First-principles data

* Zr$_{2}$Te (P-62m, no. 189), (20-21) face: r2SCAN γ$_{surf}$ 0.93 J m⁻²
* Co$_{5}$Fe$_{4}$ (I4/mmm, no. 139), (110) face, slab thickness = 11.9 Å: PBEsol γ$_{surf}$ 2.57 J m⁻²
* Hf3O (Cmmm), (201) surface: r2SCAN γ$_{surf}$ 2.06 J m⁻²
* InIr$_{2}$LaN (Cmcm, no. 63), (170) face: r2SCAN γ$_{surf}$ 1.19 J m⁻²
* V$_{2}$Sr$_{3}$H$_{2}$O$_{5}$ (Immm, no. 71), (101) face, top layer a half-occupied layer of Sr, then H, Sr and O: r2SCAN γ$_{surf}$ 1.18 J m⁻²
* RuGa$_{35}$N$_{36}$ (Cm, no. 8), (100) face: r2SCAN γ$_{surf}$ 1.73 J m⁻²
* RbBaSb (Pnma), (210) surface: r2SCAN γ$_{surf}$ 0.32 J m⁻²
* MnBiCa$_{2}$Te$_{4}$ (Imma, no. 74), (121) face: r2SCAN γ$_{surf}$ 0.42 J m⁻²
* GaInCu$_{2}$Te$_{2}$Se$_{2}$ (C2, no. 5), (20-1) face: r2SCAN+rVV10 γ$_{surf}$ 0.47 J m⁻²
* TbCo2Si2(103) slab (I4/mmm), terminated by Co over Si: r2SCAN γ$_{surf}$ 1.93 J m⁻²
* Al$_{3}$InN$_{4}$ (Cm, no. 8), (010) face: r2SCAN γ$_{surf}$ 1.96 J m⁻²
* SnAg$_{3}$Te$_{4}$ (I-42m, no. 121), (101) face: r2SCAN γ$_{surf}$ 0.26 J m⁻²
* MgZnAl2As2Te2 (P-421m), (001) surface: r2SCAN (remark: may be polar) γ$_{surf}$ 1.11 J m⁻²
* In$_{2}$Mg$_{2}$Ca$_{2}$Ba (R-3m, no. 166), (11-20) face, slab thickness = 12.7 Å: PBEsol γ$_{surf}$ 0.75 J m⁻²
* CdHgTe$_{2}$ (P-4m2, no. 115), (112) face: r2SCAN+rVV10 γ$_{surf}$ 0.31 J m⁻²
* Ga$_{4}$Ti$_{2}$La (I4/mmm, no. 139), (100) face, slab thickness = 6.8 Å: r2SCAN γ$_{surf}$ 1.41 J m⁻²
* IrGd$_{3}$ (Pnma, no. 62), (010) face, top layer Gd, then GdIr: r2SCAN γ$_{surf}$ 0.88 J m⁻²
* MoZnO$_{2}$ (C2/m, no. 12), (100) face: r2SCAN γ$_{surf}$ 0.92 J m⁻²
* Ge$_{2}$O$_{3}$F$_{2}$ (P-1, no. 2), (110) face, top layer O, then F (out of GeF), a half-occupied layer of F, Ge (out of GeF), Ge, O and O: r2SCAN γ$_{surf}$ 0.52 J m⁻²
* Al$_{2}$ScCON (R3m, no. 160), (11-20) face: r2SCAN γ$_{surf}$ 2.27 J m⁻²
* In$_{5}$PAs$_{4}$ (Imm2, no. 44), (100) face, slab thickness = 8.5 Å: r2SCAN γ$_{surf}$ 0.59 J m⁻²
* AlIn$_{4}$As$_{5}$ (I-4, no. 82), (120) face: r2SCAN γ$_{surf}$ 0.63 J m⁻²
* La$_{2}$Rb$_{2}$S$_{3}$ (R-3m, no. 166), (0001) face: r2SCAN+rVV10 γ$_{surf}$ 0.21 J m⁻²
* TiSc$_{3}$N$_{4}$ (Cmmm, no. 65), (010) face: r2SCAN γ$_{surf}$ 1.41 J m⁻²
* BeY$_{6}$Se$_{5}$ (C2/m, no. 12), (10-1) face: r2SCAN γ$_{surf}$ 0.70 J m⁻²
* Mn$_{2}$V$_{2}$Na$_{3}$H$_{12}$ (P-4, no. 81), (201) face: r2SCAN+rVV10 (remark: perhaps lowered by a distortion) γ$_{surf}$ 0.60 J m⁻²
* Ga$_{2}$SrTe$_{2}$Se$_{2}$ (Cccm, no. 66), (011) face: r2SCAN γ$_{surf}$ 0.23 J m⁻²
* C$_{12}$H$_{6}$KN$_{4}$O$_{2}$S (P2$_{1}$/m, no. 11), (010) face, top layer O, then KC$_{12}$N$_{4}$H$_{6}$S: r2SCAN+rVV10 γ$_{surf}$ 0.16 J m⁻²
* InPt$_{3}$Ge$_{5}$ (Imm2, no. 44), (101) face: r2SCAN γ$_{surf}$ 0.69 J m⁻²
* wolframite-type TaGaO$_{4}$, (001) face, slab thickness = 12.4 Å: SevenNet-l3i5 (machine-learned potential) γ$_{surf}$ 1.30 J m⁻²
* SnCdAg$_{2}$Te$_{3}$S (Cm, no. 8), (130) face: r2SCAN+rVV10 γ$_{surf}$ 0.43 J m⁻²
* Ga$_{4}$Fe$_{10}$V$_{5}$Ge (I4/m, no. 87), (110) face: r2SCAN γ$_{surf}$ 2.33 J m⁻²